## V6AlZn (space group Pm-3)
MACE-MPA-0 (machine-learned potential) results
unit cell volume: 109.1 Å³
number of atoms in the cell: 8